DFT results

Crystal; Symmetry; Case; Functional; Remark; Result
AlF6Y; Fm-3m; F-site vacancy (V_F); DD-RSH-CAM; further charges may be stable; "E(+/0) - E_VBM 10.82 eV; E_CBM - E(+/0) 3.64 eV; E(0/-) - E_VBM 11.97 eV; E_CBM - E(0/-) 2.49 eV"
ordered GeSe0.25S0.75; P-1; Se-site vacancy (V_Se); r2SCAN+rVV10 with HSE06 band edges; further charges may be stable; "E(2+/0) - E_VBM 0.43 eV; E_CBM - E(2+/0) 1.20 eV; E(0/-) - E_VBM 1.05 eV; E_CBM - E(0/-) 0.58 eV; E(-/2-) - E_VBM 1.09 eV; E_CBM - E(-/2-) 0.54 eV"